First-principles data

Formula  Case  Method  Calculated photodiode band gap [eV]
CrVO4-type InPO$_{4}$  wavelength: 193, thickness: 2000, diameter: 80, bias: 5, gap: HSE06, bands: semilocal  HSE06, with r2SCAN's spin-orbit correction  4.47